Calculations on the (001) surface plane of Ti3Ni4Sb4 in I-42m (terminated by half a layer of Ni over Sb and, on the other side, terminated by half a layer of Ni over TiSb2) with DFT (r2SCAN) yield a mean surface energy of 1.74 J/m² and a mean tensile surface stress averaged over directions of 0.9 N/m.